Computed values

Within DFT-r2SCAN, C2 Co1 Tb1 [#38] is found to have a r2SCAN resistivity of a square wire of width 8 nm at 300 K of 73.3 μΩ·cm.
Within DFT-r2SCAN, Ga1 N1 Ti3 [#63] is found to have a r2SCAN resistivity of a square wire of width 8 nm at 300 K of 20.6 μΩ·cm.